Simulation summary

Compound  Symmetry  Method  Result
BaIrGa₂  Cmmm  SevenNet-0 (machine-learned potential)  unit cell volume 384.2 Å³; number of atoms in the cell 16
Ti₄Si₂CN  P-3m1  MS1  unit cell volume (8 atoms) 101.0 Å³